Calculated properties

Calculations on Ni4Au3 (I4/mmm) with DFT (r2SCAN) yield an average volume per atom of 14 Å^3/atom. Calculations on Nb3VMo2Si2 (#25) with PET-OMat-S (machine-learned potential) yield an average volume per atom of 16 Å^3/atom. With r2SCAN+U, we obtain for Cr2Mo4O9 (#60) an average volume per atom of 11 Å^3/atom. Calculations on SrAlZn2Si2 (P-3m1) with DFT (LDA) yield an average volume per atom of 18 Å^3/atom. Calculations on HfZrNbN3 (#186) with DFT (LDA) yield an average volume per atom of 11 Å^3/atom. With DFT (r2SCAN), we obtain for ZnAlON (P3m1) an average volume per atom of 11 Å^3/atom. Calculations on Ba3Cu2HgO6 (P4/mmm) with DFT (r2SCAN) yield an average volume per atom of 17 Å^3/atom. With DFT (PBEsol), we obtain for In2TaNbO8 (#3) (+1.5% biaxial strain in the (010) plane) an average volume per atom of 12 Å^3/atom.